DFT results

Q: What does r²SCAN give for RuV3Hf2 (space group R-3m)?
A: The average volume per atom is 16.1 A^3/atom.